Calculated properties

ZrAuIn2 (P4/mmm) / rev-vdW-DF2 / lowest optical phonon at the zone centre (negative if imaginary) 53.50 cm⁻¹